Simulation summary

r²SCAN+rVV10 gives orthorhombic Sc2NiS [#63] a total spin moment per formula unit of 0.00 μB.
r²SCAN+rVV10 predicts that rhombohedral KTlBr2 [#166] has a total spin moment per formula unit of 0.00 μB.
DFT-r2SCAN gives SrTa2Ir2 [I4/mmm] a total spin moment per formula unit of 0.00 μB.
r²SCAN+rVV10 gives rhombohedral Ba3SbI3 [#161] a total spin moment per formula unit of 0.00 μB.